r²SCAN run on Ba(BrO₃)₂ in C2/c finished: unit cell volume (Z = 4) = 654.5 Å³
r²SCAN run on Y₂Ni₂B₂CN in P4mm finished: unit cell volume (8 atoms) = 93.52 Å³
PET-MAD-S 1.6 (machine-learned potential) run on Cd₃CaO₄ in Cmmm finished: unit cell volume = 210.7 Å³, number of formula units Z = 2
MACE-MPA-0+D3(BJ) (machine-learned potential) run on CsKSe in F4̄3m finished: unit cell volume (Z = 4) = 534.4 Å³, volume per atom = 44.53 Å³
r²SCAN run on Ca₆HfO₈ in Fm3̄m finished: unit cell volume (Z = 4) = 870.3 Å³, volume per atom = 14.50 Å³
PBE run on Cu2HgSnS4 in I-42m finished: unit cell volume = 351.8 Å³, number of atoms in the cell = 16, volume per atom = 21.99 Å³
r²SCAN+rVV10 run on GaSiPSe in R3m finished: unit cell volume (hexagonal axes) = 268.8 Å³, number of formula units Z = 3, volume per atom = 22.40 Å³
PBE run on CsVTe3 in P63/mmc finished: unit cell volume = 363.3 Å³, number of atoms in the cell = 10
r²SCAN+U run on Ce₁₁O₂₀ in P1̄ finished: unit cell volume (Z = 1) = 459.1 Å³
PET-MAD-S 1.6 (machine-learned potential) run on wurtzite CdSe in P6₃mc finished: unit cell volume (4 atoms) = 115.4 Å³
PBEsol run on ordered WGe₀.₅Si₁.₅ in C2/m finished: unit cell volume = 330.9 Å³, number of atoms in the cell = 24
r²SCAN+rVV10 run on MgSnSe₃ in P4₂/mnm finished: unit cell volume = 593.2 Å³, number of atoms in the cell = 20
rVV10 run on HgSbP in Cm (remark: doubtful: it relaxed to a cell whose proportions differ from the given one's by over 8%) finished: unit cell volume (6 atoms) = 175.6 Å³, volume per atom = 29.27 Å³
r²SCAN run on FeSn2 in I4/mcm finished: unit cell volume = 230.6 Å³, number of formula units Z = 4
r²SCAN run on BaGa₃Mg in I4mm finished: unit cell volume (Z = 2) = 240.9 Å³, volume per atom = 24.09 Å³
r²SCAN run on Ta₄CAs₂N in P3̄m1 finished: unit cell volume (8 atoms) = 113.2 Å³
SevenNet-0 (machine-learned potential) run on CrZrCN in R3m (remark: not the ground state) finished: unit cell volume (hexagonal axes) = 128.0 Å³, number of atoms in the cell = 12
PBE run on EuB₆ in Pm3̄m finished: unit cell volume (Z = 1) = 71.68 Å³
LDA run on MnFe₃PtPd in Pmm2 (remark: doubtful) finished: unit cell volume = 71.66 Å³, number of formula units Z = 1, volume per atom = 11.94 Å³
PET-OMAD-S+D3(BJ) (machine-learned potential) run on KLi₄NbO₅ in P1̄ finished: unit cell volume (22 atoms) = 225.8 Å³, volume per atom = 10.26 Å³
PET-OMat-S (machine-learned potential) run on Mn₃Ge₂ in R3̄m finished: unit cell volume (hexagonal axes, 30 atoms) = 412.8 Å³
PBEsol run on CdTa₃B₈ in P6/mmm finished: unit cell volume = 117.5 Å³, number of atoms in the cell = 12, volume per atom = 9.791 Å³
r²SCAN run on pyrochlore Y₂Ti₂O₇ in Fd3̄m finished: unit cell volume (88 atoms) = 1029 Å³
r²SCAN+rVV10 run on Sn₃Se₂ in I4/mmm finished: unit cell volume (10 atoms) = 270.7 Å³
r²SCAN run on CuCr4VS8 in P3m1 finished: unit cell volume = 240.8 Å³, number of formula units Z = 1
SevenNet-l3i5 (machine-learned potential) run on PbGe₃ in P3m1 finished: unit cell volume (Z = 1) = 114.0 Å³
OFR2 run on ZrW₂Mo₂C₅ in P3m1 finished: unit cell volume = 108.6 Å³, number of formula units Z = 1
MACE-MPA-0+D3(BJ) (machine-learned potential) run on ordered Ga₀.₅Al₀.₅N in P3m1 finished: unit cell volume = 43.82 Å³, number of atoms in the cell = 4, volume per atom = 10.96 Å³
r²SCAN+rVV10 run on BiCu₂SbS₄ in P2₁/c finished: unit cell volume (Z = 4) = 674.2 Å³
r²SCAN run on Rb₃Cd₂Br₂F₅ in I4/mmm finished: unit cell volume (24 atoms) = 521.5 Å³, volume per atom = 21.73 Å³
r²SCAN+rVV10 run on Bi2CuInO6 in P1 finished: unit cell volume = 262.2 Å³, number of formula units Z = 2
r²SCAN run on SrPd₄Bi₂ in P4₂/mnm finished: unit cell volume (14 atoms) = 300.2 Å³